[r²SCAN+U] PuCeI4 (Imma, no. 74): saturation magnetisation μ_0M_s = 0.36 T, DOS spin polarization at EF = 100 %
[r²SCAN+U] La11V4O26 (P-1): saturation magnetisation μ_0M_s = 0.018 T, DOS spin polarization at EF = 100 %